Simulation summary

When TiSi2(010) (C49 type) covered by Ca(001) is calculated with r2SCAN+rVV10 (remark: this method failed its lab check), the separation work is 1.85 J/m^2, the work of adhesion (capped at twice the metal surface energy) is 1.10 J/m^2 and the angle of contact is 0 degrees. When tetragonal Ni3P(110) covered by cubic Pt(100) is calculated with r2SCAN+rVV10, the ideal work of separation (W_sep) is 3.54 J/m^2, the shortest interatomic distance across the interface is 2.29 Å and the Φ(Pt) − Φ(Ni3P) is 0.896 eV.